Calculations on Sr2CuGa3 [Pmm2] with r²SCAN yield a cell volume (6 atoms) of 148.9 Å³.

With r2SCAN+rVV10, we obtain for Pt2Hf [Cmcm] a conventional cell volume (Z = 4) of 203.9 Å³.

Calculations on GaMgAgTe3 [Cm] with r²SCAN yield a unit cell volume (Z = 2) of 382.0 Å³.

With PBE+D3(BJ), we obtain for PtNiTe4 [C2/m] a volume of the conventional unit cell of 276.2 Å³, a number of atoms in the cell of 12 and a volume per atom of 23.02 Å³.

Calculations on HfNi2As2 [I4/mmm] with GGA-PBEsol yield a cell volume (Z = 2) of 146.1 Å³ and a volume per atom of 14.61 Å³.

With MACE-MPA-0 (machine-learned potential), we obtain for Sr2ScBiO6 [P4/mmm] a unit cell volume (10 atoms) of 147.1 Å³.

With PET-MAD-S 1.6 (machine-learned potential), we obtain for ZnPb3S3Te [R3m] a unit cell volume (hexagonal axes, Z = 3) of 698.1 Å³.

With r²SCAN, we obtain for AgCuNiSn [F-43m] a cell volume (16 atoms) of 241.3 Å³.

With r²SCAN, we obtain for Fe2TiAs [I4/mmm] a unit cell volume (8 atoms) of 97.44 Å³.

Calculations on wurtzite AlAs [P63mc] with PET-OMat-S (machine-learned potential) yield a conventional cell volume of 94.23 Å³ and a number of atoms in the cell of 4.

Calculations on PtSbS4 [C2/m] with r2SCAN+rVV10 yield a cell volume of 254.5 Å³ and a number of formula units Z of 2.

Calculations on Mo2W5Nb [I4/mmm] with r²SCAN yield a unit cell volume of 257.0 Å³ and a number of atoms in the cell of 16.

With vdW-DF-cx, we obtain for Al2InScO6 [R3] a cell volume V (hexagonal axes) of 313.8 Å³ and a number of formula units Z of 3.

Calculations on tetragonal CuI with PET-OMat-S+D3(BJ) (machine-learned potential) yield a unit cell volume (Z = 2) of 98.28 Å³.

Calculations on CeRh [Cmcm] with GGA-PBE yield a volume of the unit cell of 175.7 Å³ and a number of atoms in the cell of 8.

With GGA-PBEsol, we obtain for full-Heusler GaMnCo2 a unit-cell volume of 178.8 Å³, a number of formula units Z of 4 and a volume per atom of 11.17 Å³.

With HSE, we obtain for tri-alpha-PbO2-type Ta2ZnO6 a cell volume of 409.0 Å³, a number of atoms in the cell of 36 and a volume per atom of 11.36 Å³.

With r2SCAN+U, we obtain for orthorhombic CrHoO3 a volume of the conventional unit cell (Z = 4) of 216.2 Å³.

Calculations on Sb3Al4P4As3 [R3m] with r2SCAN+D3(BJ) yield a volume of the unit cell (hexagonal axes) of 994.3 Å³, a number of atoms in the cell of 42 and a volume per atom of 23.67 Å³.

Calculations on Re2W3 [R-3m] with GGA-PBEsol yield a volume of the conventional unit cell (hexagonal axes, 15 atoms) of 229.1 Å³.

With r²SCAN, we obtain for Hg2SeTe [R-3m] a unit cell volume (hexagonal axes, 12 atoms) of 312.7 Å³.

With r²SCAN, we obtain for HfY2P3 [I4/mmm] a unit cell volume of 251.2 Å³ and a number of formula units Z of 2.

Calculations on Cu2CaBaSi2 [Pmm2] with GGA-PBEsol yield a volume of the unit cell of 133.4 Å³ and a number of atoms in the cell of 6.

Calculations on CdLi2SiTe4 [I-42m] with r2SCAN0 yield a cell volume V of 482.8 Å³ and a number of atoms in the cell of 16.